Computed values

* BaAgPSe$_{3}$ (space group P2$_{1}$/m): r2SCAN volume of the conventional unit cell (12 atoms) 304.0 Å³
* rutile HfO$_{2}$ (space group P4$_{2}$/mnm): PBEsol unit cell volume 74.02 Å³, number of atoms in the cell 6, volume per atom 12.34 Å³